DFT results

r2SCAN+rVV10 gives C<sub>12</sub>H<sub>12</sub>N<sub>4</sub>S<sub>2</sub> (P2<sub>1</sub>/c) a m<sub>h</sub>* (20° from a*) of 2.4 m_e, a hole effective mass along the b axis of 2.5 m_e and a hole effective mass at 7° from [10−1] of 11 m_e.

r2SCAN gives O<sub>6</sub>ScTaZr (P4<sub>2</sub>nm) an effective mass of holes in the a–b plane of 1.9 m_e and a m<sub>h</sub>* along c of 2.3 m_e.